Calculated properties

| formula | space group | functional | remark | result |
|---|---|---|---|---|
| aluminum nitride (AlN) | - | r2SCAN+rVV10 | - | total magnetic moment per formula unit 0.00 μ_B |
| triclinic strontium tin oxide (SrSnO) | P1̄ | DFT (r2SCAN) | the magnetic order is undecided | magnetic moment 0.00 μB/formula unit |
| tetragonal Ni-Mn-Ga compound Ni₂MnGa | I4/mmm | N12 | - | total magnetic moment per formula unit 3.92 μB |
| tetragonal strontium beryllium nitride (Sr₂BeN₂) | I4/mmm | r2SCAN+rVV10 | - | total spin moment 0.00 μB per formula unit |
| orthorhombic Ru-Pt-Co-Cu compound Ru₂Pt₄CoCu | C222 | DFT (r2SCAN) | another spin order may be lower | total magnetic moment 3.31 μB per formula unit |
| monoclinic Hg₃(BO₃)₂ | C2/m | DFT (PBEsol) | - | net moment per formula unit 0.00 μB |
| rhombohedral Y-Mg-Zr-Ir compound YMgZr₂Ir₄ | R3̄m | DFT (r2SCAN) | - | total spin moment 0.93 μB/formula unit |
| orthorhombic AlPO₄ | P222₁ | DFT (r2SCAN) | - | total magnetic moment 0.00 μB per formula unit |
| rhombohedral Ru-Co-Ni compound RuCo₃Ni | R3m | DFT (r2SCAN) | another spin order may be lower | net moment 6.56 μB/formula unit |
| tetragonal scandium indium sulfide (ScInS₃) | I4₁/amd | HSE06+D3 | - | total magnetic moment 0.00 μB/formula unit |
| rhombohedral PaNBr | R3̄m | optB86b-vdW | - | total magnetic moment per formula unit 0.00 μB |
| tetragonal Sr₂Cu₃O₄Br₂ | I4/mmm | r2SCAN+U | - | magnetic moment per formula unit 1.00 μB |
| tetragonal Mo-Os-Al compound MoOsAl₂ | P4mm | DFT (PBE) | - | magnetic moment per formula unit 0.00 μB |
| monoclinic YCCl | C2/m | rev-vdW-DF2 | - | total magnetic moment 0.00 μB per formula unit |
| KCu(HSeO3)2Cl | P2/c | DFT (r2SCAN) | - | total spin moment per formula unit 0.00 μB |
| tetragonal copper gold germanide (Cu₉Au₂Ge) | P4/mmm | DFT (r2SCAN) | - | magnetic moment per formula unit 0.00 μB |